First-principles data

Calculations on tetragonal La$_3$MnSb [P4mm] with r2SCAN-L yield a formation energy from the elements of -0.45 eV per atom. With r2SCAN+rVV10 with HSE06 band edges, we obtain for N at the Se position in rocksalt BaSe an emission FWHM at 300 K for hole capture in charge state -1 of 0.43 eV. Calculations on a 2D form of orthorhombic InAlS$_3$ [Cmc2$_1$] (N = 2 layers) with rVV10 yield a surface ionization energy of 6.91 eV. With r2SCAN+rVV10, we obtain for orthorhombic CaBi$_5$ [Cmmm] a calcium 3d density of states at the Fermi energy per eV per calcium atom of 0.20, a bismuth 6s density of states at the Fermi energy per eV per bismuth atom of 0.025 and a bismuth 6p density of states at the Fermi energy per eV per bismuth atom of 0.44. With DFT (r2SCAN), we obtain for tetragonal Co$_8$Ge [I4/mmm] (remark: metallic, and in good metals electrons carry most of the heat) a bulk/shear modulus ratio of 2.24, a speed of sound (longitudinal) of 5.82 km s⁻¹, a shear wave velocity of 3.08 km s⁻¹, a mean acoustic wave velocity of 3.44 km s⁻¹, a T$_D$ of 459 K and a minimum lattice contribution to the thermal conductivity of 1.3 W m-1 K-1. Calculations on Hg2Cd3S3Se2 [Imm2] with TM (remark: doubtful: it includes the strain energy of another functional's geometry) yield a formation energy from the elements of -0.38 eV per atom. Calculations on WS$_2$ monolayer contacted by ZrN(100) with r2SCAN+rVV10 with HSE06 band edges (remark: this method failed a lab check: a barrier's change between two contacts, against spectra) yield an n-SBH of 0.214 eV and a p-SBH of 1.85 eV. Calculations on orthorhombic GdNi(SO$_4$)(OH)$_3$ [Pnma] with r2SCAN+U shifted to the HSE06 gap yield a static index of refraction (electronic only) of 1.70, an ε$_{inf}$ of 2.88, a refractive index n (λ = 589 nm) of 1.71, a birefringence Δn at long wavelengths of 0.021, a birefringence at a wavelength of 589 nm of 0.022 and an Abbe value of 68. Calculations on the (110) surface of cubic BaSnO3 [Pm-3m] (ending in half a plane of O over BaSnO, from the bulk band edges) with DFT (r2SCAN) yield a surface ionization energy of 6.78 eV. As measured, BaSnO3 (Pm-3m) has a surface ionisation energy of 7.01 eV. Calculations on Nb3Al2C [P4132] with r2SCAN+DMFT at 600 K with a fixed double counting yield a proportion of states on the magnetic ions at the poorer edge of the DMFT band gap, defined as 0 if the gap is absent or set by a broad band of 0.00 %. Calculations on trigonal YO [P$\bar{3}$m1] with r2SCAN+rVV10 yield a formation energy relative to the convex hull of 78 meV per atom, a cohesive energy of the solid of 6.79 eV per atom and a mass density of 4.65 g/cm³. Calculations on KHC3O2 [P21/c] (at 300 K) with DFT (r2SCAN) yield a κ$_L$,a of 0.85 W m-1 K-1 and a lattice part of the thermal conductivity along c of 1.5 W m-1 K-1. With r2SCAN+rVV10, we obtain for CuCoIn2Se5 [P1] (remark: the magnetic order is undecided) a highest magnetic moment on any atom of 1.02 μ_B, a J$_s$ of 0.02 T, an abs((N_↑ − N_↓)/(N_↑ + N_↓)) at E$_F$ of 31 % and an energy by which FM order is favored over the best competing order of 1 meV per magnetic atom. With r2SCAN+rVV10 shifted to the HSE06 gap, we obtain for triclinic ZrBr$_2$ [P$\bar{1}$] a static index of refraction (electronic only) of 2.81, an ε$_{inf}$ of 7.88, a refractive index n (λ = 589 nm) of 3.03, a birefringence Δn at long wavelengths of 0.372, a birefringence at a wavelength of 589 nm of 1.002 and a lowest photon energy with direct absorption coefficient α$_{dir}$ ≥ 1 μm⁻¹ of 1.11 eV. Calculations on rhombohedral ordered Al$_{0.125}$Sc$_{0.875}$N [R$\bar{3}$m] with DFT (r2SCAN) yield a calculated smallest valence-to-conduction band gap at the same k-point of 1.472 eV. Calculations on tetragonal ordered Mg$_{0.5}$Hg$_{0.5}$Te [P$\bar{4}$m2] (absolute temperature 300 K) with r2SCAN+rVV10 yield a lattice component of thermal conductivity (κ$_l$) of 1.2 W m-1 K-1, a lattice thermal conductivity κ$_{pure}$ of isotopically pure material of 1.2 W m-1 K-1, a lattice thermal conductivity including grain-boundary scattering (100 nm grains) of 0.86 W m-1 K-1, a lattice thermal diffusivity (D$_{lat}$) of 1.0 mm²/s, an isochoric volumetric heat capacity of 1.17 MJ/(m³ K) and an anharmonic linewidth/frequency (heat-capacity-weighted, %) of 4.6. Calculations on Ag5PTe2Se4 [Amm2] with r2SCAN+rVV10 yield a number of electrons in occupied 4d states per Ag atom of 9.8, an E$_F$-referenced center of mass of the occupied Ag 4d partial DOS of -4.25 eV, a number of electrons in occupied 3p states per P atom of 3.0, a number of electrons in occupied 5s states per Te atom of 1.9, an E$_F$-referenced center of mass of the occupied Te 5s partial DOS of -11.58 eV and a number of electrons in occupied 5p states per Te atom of 4.5. Calculations on tetragonal Mg$_4$MnSe$_5$ [I$\bar{4}$] with r2SCAN+rVV10 yield an elastic shear modulus of 16.5 GPa, a Young's modulus of 44.7 GPa, a Poisson's ratio of 0.36, a mass density of 3.52 g/cm³, a B of 51.8 GPa and an A$_U$ of 1.2. With r2SCAN+rVV10, we obtain for monoclinic Sr$_2$YScSe$_4$ [P2/m] a second-order elastic constant C$_{44}$ of 57.9 GPa, a second-order elastic constant C$_{55}$ of 57.2 GPa, a second-order elastic constant C$_{66}$ of 41.8 GPa, a second-order elastic constant C$_{15}$ of -20.7 GPa, a second-order elastic constant C$_{25}$ of 21.2 GPa and a second-order elastic constant C$_{35}$ of 0.4 GPa. Calculations on Sc2CoZn [Cmcm] with DFT (r2SCAN) yield a number of electrons in occupied 3d states per Sc atom of 2.1, an E$_F$-referenced center of mass of the occupied Sc 3d partial DOS of -1.59 eV, a number of electrons in occupied 3d states per Co atom of 7.8, an E$_F$-referenced center of mass of the occupied Co 3d partial DOS of -1.95 eV, a number of electrons in occupied 3d states per Zn atom of 9.9 and an E$_F$-referenced center of mass of the occupied Zn 3d partial DOS of -7.23 eV. Calculations on orthorhombic CaTa$_8$C$_8$ [Cmmm] with DFT (r2SCAN) yield a mass density of 11.21 g/cm³, an E$_{compound}$ − E$_{competing}$ phases of 145 meV per atom, a cohesive energy of the solid of 7.96 eV per atom and an electronic DOS g(E$_F$) of 0.32 per eV per atom. Calculations on tetragonal MgNi$_2$Si$_2$ [I4/mmm] with DFT (PBEsol) yield a lowest Γ-point phonon frequency excluding acoustic modes (imaginary reported as negative) of 152.2 cm^-1, a 300 K lattice-scattering resistivity in the basal plane of 16.12 μΩ-cm, a phonon-limited electrical resistivity ρ$_c$ at 300 K of 14.74 μΩ-cm, an electron-phonon coupling constant λ of 0.415 and an electronic MFP λ$_e$ (T = 300 K) of 7.112 nm. Calculations on hexagonal SrNiO$_3$ [P6$_3$mc] with PET-MAD-S 1.6 (machine-learned potential) yield an average volume per atom of 12.0 Å3/atom. With DFT (r2SCAN), we obtain for Hf2ZrNbN [P4/mmm] a real part of the dielectric constant at a wavelength of 633 nm of -2.4 and an ε$_2$ at 633 nm of 20. Calculations on orthorhombic ZrFeZn [Imma] with r2SCAN + SOC yield a μ₀M_spin of 0.34 T. With r2SCAN+rVV10, we obtain for Fm-3m Ag(111) on Fm-3m Rb2O(111) a shortest nearest-neighbour distance across the interface of 3.36 Å and an interface dipole of 2.87 eV. Calculations on Cu2MgSn3S8 [R-3m] with DFT (r2SCAN) yield an average phonon frequency of the Cu atoms of 107 cm^-1, an average phonon frequency of the Mg atoms of 248 cm^-1, an average phonon frequency of the Sn atoms of 135 cm^-1 and an average phonon frequency of the S atoms of 255 cm^-1. Calculations on TlSe-type In$_{0.5}$Ga$_{0.5}$Se with r2SCAN+rVV10 yield an imaginary part of the interband dielectric function at 3 eV of 12 and an imaginary part of the interband dielectric function at 5 eV of 11. Calculations on P at the S position in trigonal WSeS [P$\bar{3}$m1] with the study of a defect in HSE06 (with r2SCAN+rVV10's lattice and size correction) yield a HSE06 defect acceptor level above the VBM of 0.31 eV and a HSE06 ionization energy of the deepest defect level, measured from the nearer band edge of 0.31 eV. With DFT (r2SCAN), we obtain for rhombohedral Sr$_2$BiIn$_3$O$_8$ [R3m] (absolute temperature 300 K) a κ$_L$,a of 4.6 W m-1 K-1, a κ$_L$ along b of 4.6 W m-1 K-1 and a lattice part of the thermal conductivity along c of 3.8 W m-1 K-1. Calculations on orthorhombic FrCeCuS$_3$ [Cmcm] with r2SCAN+rVV10 yield a formation energy relative to the convex hull of 0.0 meV per atom, a mass density of 5.36 g/cm³ and an E$_{form}$ (SOC) of -1.605 eV per atom. Calculations on monoclinic Na$_2$Ho$_2$B$_2$TeO$_{10}$ [P2$_1$/c] with DFT (r2SCAN) yield a mean force-constant self-term for Na of 43 N/m, a mean force-constant self-term for Ho of 263 N/m, a mean force-constant self-term for B of 623 N/m, a mean force-constant self-term for Te of 768 N/m and a mean force-constant self-term for O of 290 N/m.